First-principles data

Cd2AuGaSe4 (I-42m); r2SCAN; unit-cell volume (16 atoms) 426.7 Å³
Mg2HgO3 (C2/m); PBEsol; conventional cell volume 141.4 Å³; number of atoms in the cell 12; volume per atom 11.78 Å³
TaAg5 (P4/mmm); r2SCAN; unit cell volume 103.6 Å³; number of atoms in the cell 6; volume per atom 17.27 Å³
SrGaAlTe4 (I222); PBE; conventional cell volume 474.9 Å³; number of formula units Z 2
Mg3Cd3S3Te2Se (P31m); PBE; cell volume (12 atoms) 343.5 Å³
Li2BiNbO6 (R3); r2SCANh; unit cell volume (hexagonal axes) 326.4 Å³; number of formula units Z 3; volume per atom 10.88 Å³
Li8Cd4InSn2SbTe16 (Pm); r2SCAN+rVV10; volume of the conventional unit cell 1062 Å³; number of atoms in the cell 32
SrNiP (P-6m2); r2SCAN; unit cell volume 59.49 Å³; number of formula units Z 1; volume per atom 19.83 Å³